Calculated properties

Formula; Symmetry; Method; Result
Fe8V4La; I4/mmm; r²SCAN; "energy above hull (E_hull) 133 meV atom⁻¹; cohesive energy per atom 4.59 eV per atom; total density of states (TDOS) at E_F 0.46 per eV per atom; unenhanced Sommerfeld coefficient γ 14.0 mJ/(mol K²); density 7.20 g cm⁻³"
Ir5RuCr6; Immm; r²SCAN; "energy above hull (E_hull) 40 meV atom⁻¹; cohesive energy per atom 5.40 eV per atom; total density of states (TDOS) at E_F 1.29 per eV per atom; unenhanced Sommerfeld coefficient γ 36.5 mJ/(mol K²); density 14 g cm⁻³; ΔE_f with SOC -0.170 eV per atom"
LiUO2(AsO4)·4H2O; P4/n; r2SCAN+rVV10; "heat capacity at 50 K and constant volume 59 J/(mol K); heat capacity at 100 K and constant volume 136 J/(mol K); heat capacity at 200 K and constant volume 237 J/(mol K); heat capacity at 298 K and constant volume 300 J/(mol K); heat capacity at 600 K and constant volume 391 J/(mol K); heat capacity at 1000 K and constant volume 439 J/(mol K)"
CdPbO3; R-3; a learned potential, harmonic, at constant volume, without any electrons' part, on a structure that the potential relaxed and DFT didn't; harmonic heat capacity at 298 K by a learned potential 102.0 J/(mol K)